First-principles data

TiRh3 (space group Pm-3m)
functional: r2SCAN+rVV10
unit cell volume: 55.24 Å³
number of formula units Z: 1

trigonal RuCo$_2$Si$_6$ (space group P-3m1)
functional: GGA-PBEsol
volume of the unit cell: 119.0 Å³
number of atoms in the cell: 9

hexagonal Ti$_2$Tl$_2$C (space group P6$_3$/mmc)
functional: r²SCAN
unit cell volume: 176.5 Å³
number of atoms in the cell: 10
volume per atom: 17.65 Å³

Th2Ni17-type Y$_2$Co$_{17}$
functional: r²SCAN
cell volume V: 476.9 Å³
number of atoms in the cell: 38
volume per atom: 12.55 Å³

rhombohedral In$_4$NP$_3$ (space group R3m)
functional: r²SCAN
unit cell volume (hexagonal axes, 24 atoms): 554.1 Å³

cubic Fr$_2$TeCl$_6$ (space group Fm-3m)
functional: r²SCAN
volume of the unit cell (36 atoms): 1219 Å³

monoclinic Sn$_3$Ge$_3$S$_3$TeSe$_2$ (space group Cm)
functional: r²SCAN
unit cell volume: 616.5 Å³
number of formula units Z: 2
volume per atom: 25.69 Å³

2H-WTe$_2$
functional: rev-vdW-DF2
volume of the unit cell (6 atoms): 152.8 Å³

monoclinic Ag$_4$CoS$_3$ (space group Pc)
functional: r2SCAN+rVV10
volume of the conventional unit cell (64 atoms): 1143 Å³
volume per atom: 17.86 Å³

Ba2Zn2GeSn (space group P-6m2)
functional: GGA-PBEsol
unit cell volume (6 atoms): 172.4 Å³
volume per atom: 28.73 Å³

tetragonal NaAgAl$_2$S$_4$ (space group I-4)
functional: vdW-DF3-opt2
volume of the unit cell (Z = 2): 350.4 Å³
volume per atom: 21.90 Å³

hexagonal La$_3$ReO$_6$Cl$_3$ (space group P6$_3$/m)
functional: r2SCAN+rVV10
cell volume (Z = 2): 414.7 Å³

monoclinic CaSn$_3$S$_4$ (space group Pm)
functional: r2SCAN+rVV10
volume of the conventional unit cell (Z = 1): 192.2 Å³
volume per atom: 24.02 Å³

rhombohedral In$_3$Al$_2$PSb$_4$ (space group R3m)
functional: GGA-PBE
cell volume (hexagonal axes): 953.8 Å³
number of formula units Z: 3

orthorhombic ordered MnSe$_{0.5}$S$_{0.5}$ (space group Pmc2$_1$)
functional: HSE06
unit cell volume: 191.8 Å³
number of atoms in the cell: 8

tetragonal MnZn$_8$ (space group I4/mmm)
functional: r²SCAN
volume of the unit cell (Z = 2): 254.2 Å³

Hf2Ru2VN5 (space group I4/mmm)
functional: GGA-PBEsol
cell volume V (20 atoms): 203.4 Å³

monoclinic CsRbKAuPb$_3$Sn (space group Pc)
functional: r²SCAN
volume of the conventional unit cell: 650.6 Å³
number of formula units Z: 2

In4PN3 (space group P-43m)
functional: GGA-PBE
unit cell volume (8 atoms): 147.1 Å³

rhombohedral NaLiSr$_2$Th$_2$Cu$_5$Si$_5$ (space group R3m)
functional: r2SCAN+rVV10
conventional cell volume (hexagonal axes, 48 atoms): 973.4 Å³
volume per atom: 20.28 Å³

SrHfN2 (space group P4/nmm)
functional: AM05
unit-cell volume: 131.0 Å³
number of atoms in the cell: 8

Sc5Pd4Pt5ZnSn4 (space group P3m1)
functional: r²SCAN
volume of the conventional unit cell (19 atoms): 348.7 Å³
volume per atom: 18.35 Å³

CuAu-ordered Ga2AsSb (space group P-4m2)
functional: GGA-PBEsol
volume of the unit cell: 102.3 Å³
number of formula units Z: 1

tetragonal SrTaPt (space group P4/nmm)
functional: MS0
unit cell volume: 152.5 Å³
number of formula units Z: 2

rhombohedral GaBr$_3$Cl$_6$ (space group R-3)
functional: rev-vdW-DF2
unit cell volume (hexagonal axes): 809.4 Å³
number of atoms in the cell: 30
volume per atom: 26.98 Å³

monoclinic YFAt$_2$ (space group Cm)
functional: PET-MAD-S 1.6+D3(BJ) (machine-learned potential)
volume of the unit cell: 237.6 Å³
number of atoms in the cell: 8

FeCo4Mn (space group P6/mmm)
functional: rVV10
unit cell volume: 70.22 Å³
number of formula units Z: 1

MgO
functional: PW91
unit cell volume: 76.65 Å³
number of atoms in the cell: 8
volume per atom: 9.582 Å³

orthorhombic CsCuTe (space group Cmcm)
functional: HSEsol
unit cell volume: 474.4 Å³
number of atoms in the cell: 12
volume per atom: 39.53 Å³

trigonal W$_3$S$_2$Se$_2$Te$_2$ (space group P3m1)
functional: rev-vdW-DF2
unit cell volume (Z = 1): 196.3 Å³

Tl2VF6 (space group Fm-3m)
functional: PET-OMat-S (machine-learned potential)
volume of the unit cell: 676.9 Å³
number of formula units Z: 4
volume per atom: 18.80 Å³

Y5B (space group R-3m)
functional: r²SCAN
cell volume (hexagonal axes, Z = 3): 528.2 Å³